Simulation summary

SevenNet-0 (machine-learned potential) predicts that Ta3Mn7FeAl (space group P3m1) has a unit-cell volume (Z = 1) of 154.6 Å³.
r2SCAN+U gives double perovskite Sr2NiReO6 a unit-cell volume of 243.6 Å³ and a number of atoms in the cell of 20.
HISS gives Ir2Al2Ge (space group P-3m1) a unit-cell volume of 76.50 Å³ and a number of atoms in the cell of 5.
r2SCAN+rVV10 gives K2PdS2 (space group Immm) a unit-cell volume (Z = 2) of 236.5 Å³.
PBE+D3(BJ) predicts that WReS2Te2 (space group P-6m2) has a unit-cell volume (Z = 1) of 119.0 Å³ and a volume per atom of 19.84 Å³.
r2SCAN+rVV10 gives NbBi (space group Pmma) a unit-cell volume (Z = 4) of 201.7 Å³.
HISS gives ZrRu5Si4 (space group P4/mmm) a unit-cell volume (10 atoms) of 129.9 Å³.
r2SCAN meta-GGA gives LiSbSiO5 (space group C2/c) a unit-cell volume of 370.9 Å³ and a number of atoms in the cell of 32.